Task: estimate the EAM (force field) result for NiCu2 [C2/m].
Answer: volume of the unit cell (12 atoms) 138.3 Å³

Task: estimate the r²SCAN result for the lithium indium gallium fluoride LiIn2GaF6 [Fm-3m, cubic].
Answer: volume of the unit cell 548.8 Å³ and number of atoms in the cell 40

Q: What does GGA-PBEsol give for the vanadium palladium selenide VPd3Se4 [P-43m, cubic]?
A: The volume of the unit cell is 190.4 Å³ and the number of atoms in the cell is 8.

Q: What does BEEF-vdW give for MgHfCu2Ga2 [P-3m1]?
A: The volume of the unit cell is 99.16 Å³, the number of atoms in the cell is 6 and the volume per atom is 16.53 Å³.

Task: estimate the GGA-PBEsol result for the silver copper indium sulfide AgCuIn2S4 [I-4, tetragonal].
Answer: volume of the unit cell 355.8 Å³ and number of atoms in the cell 16

Q: What does SevenNet-l3i5 (machine-learned potential) give for SrBa5O2Se4 [C2/m, monoclinic]?
A: The volume of the unit cell (24 atoms) is 764.6 Å³.

Task: estimate the GGA-PBEsol result for Na3CaS2O8F [I222, orthorhombic].
Answer: volume of the unit cell (30 atoms) 410.4 Å³

Q: What does r2SCAN0 give for NeCs2SiF6 [Fm-3m, cubic]?
A: The volume of the unit cell (Z = 4) is 708.8 Å³.

Q: What does r²SCAN give for La3LuPt4Sn2 [Amm2]?
A: The volume of the unit cell (Z = 2) is 477.5 Å³ and the volume per atom is 23.87 Å³.

Task: estimate the r2SCAN+SOC result for YPd6Sb [P4/mmm].
Answer: volume of the unit cell (Z = 1) 133.2 Å³

Task: estimate the GGA-PBEsol result for ZnGeO3 (zinc metagermanate) [Cmcm, orthorhombic].
Answer: volume of the unit cell (20 atoms) 187.1 Å³

Task: estimate the PET-OMat-S (machine-learned potential) result for Al2In4P3Sb3 [Cm, monoclinic].
Answer: volume of the unit cell (24 atoms) 699.0 Å³

Task: estimate the PET-OMAD-S (machine-learned potential) result for Hg3STe2 [P3m1, trigonal].
Answer: volume of the unit cell 188.6 Å³ and number of formula units Z 1

Task: estimate the AM05 result for the indium titanium molybdenum oxide In2TiMoO6 [P4/mmm, tetragonal].
Answer: volume of the unit cell 120.9 Å³ and number of atoms in the cell 10

Task: estimate the GGA-PBEsol result for the lanthanum iridium germanide LaIrGe3 [I4mm, tetragonal].
Answer: volume of the unit cell 195.7 Å³ and number of formula units Z 2

Task: estimate the r²SCAN result for intermetallic MgAu6Zn5 [Cmmm, orthorhombic].
Answer: volume of the unit cell 381.4 Å³, number of formula units Z 2 and volume per atom 15.89 Å³

Q: What does r2SCAN+D4 give for Zn3Cd2Se4Te [Imm2, orthorhombic]?
A: The volume of the unit cell is 519.2 Å³, the number of formula units Z is 2 and the volume per atom is 25.96 Å³.

Q: What does r²SCAN give for ScPd5Al4 [P4/mmm]?
A: The volume of the unit cell (10 atoms) is 149.0 Å³ and the volume per atom is 14.90 Å³.

Task: estimate the r2SCAN+rVV10 result for C7H3NO5W [P21/c, monoclinic].
Answer: volume of the unit cell 925.5 Å³, number of formula units Z 4 and volume per atom 13.61 Å³

Q: What does GGA-PBEsol give for Ag2CdSiS3Se [Cm]?
A: The volume of the unit cell (Z = 2) is 356.8 Å³.

Q: What does r²SCAN give for Zn3SbI3 [Pm, monoclinic]?
A: The volume of the unit cell (Z = 1) is 240.1 Å³.

Q: What does GGA-PBEsol give for Sc6Ir3RhSn2 [I4mm]?
A: The volume of the unit cell (Z = 2) is 436.7 Å³.

Task: estimate the GGA-PBEsol result for VNb2CN2 [I4mm, tetragonal].
Answer: volume of the unit cell 121.1 Å³, number of formula units Z 2 and volume per atom 10.09 Å³

Q: What does r2SCAN+D3(BJ) give for B3 silver monochloride?
A: The volume of the unit cell (8 atoms) is 210.1 Å³.

Task: estimate the r2SCAN+rVV10 result for TaI2Cl2 [Immm].
Answer: volume of the unit cell 602.6 Å³ and number of atoms in the cell 20

Task: estimate the r²SCAN result for the lithium cadmium indium selenide LiCdInSe3 [Cm, monoclinic].
Answer: volume of the unit cell (12 atoms) 325.1 Å³

Task: estimate the LAK result for double perovskite barium yttrium niobate.
Answer: volume of the unit cell (40 atoms) 627.9 Å³

Q: What does r²SCAN give for Ni3Cu3Sn2 [Pm]?
A: The volume of the unit cell (8 atoms) is 105.5 Å³.

Q: What does rigid-ion Morse (force field) give for LiCrO2 (lithium chromite) [Cmcm, orthorhombic] (remark: doubtful)?
A: The volume of the unit cell (16 atoms) is 147.0 Å³ and the volume per atom is 9.188 Å³.

Task: estimate the GGA-PBEsol result for Mg5ZnO6 [C2/m].
Answer: volume of the unit cell 226.0 Å³, number of atoms in the cell 24 and volume per atom 9.415 Å³

Task: estimate the r²SCAN result for Cd4B6O13 [I-43m, cubic].
Answer: volume of the unit cell 475.6 Å³ and number of atoms in the cell 46

Task: estimate the HSE result for the zinc beryllium sulfide Zn2BeS3 [P-4m2, tetragonal].
Answer: volume of the unit cell 215.6 Å³ and number of atoms in the cell 12